Task: estimate the MACE-MPA-0 (machine-learned potential) result for MgTiS3 in P1, No. 1.
Answer: conventional cell volume 201.7 Å³ and number of atoms in the cell 10

Q: What does SCAN+rVV10 give for MoIr2Al in P4/mmm?
A: The conventional cell volume (Z = 1) is 54.66 Å³ and the volume per atom is 13.66 Å³.